Simulation summary

Within r²SCAN+U, Ba5Y8Ni4O21 [I4/m] is found to have a net magnetic moment μ of 0.1 μ_B/atom.

Within r²SCAN+rVV10, orthorhombic Cr<sub>2</sub>SeSBr<sub>2</sub> [Pmm2, orthorhombic] is found to have a valence band edge splitting ΔE<sub>v</sub> between spin channels of 0.17 eV and a spin splitting between the conduction band edges of 1.19 eV.